## tetragonal dimanganese boride, (110) face
r²SCAN results
surface energy γ: 2.71 J/m²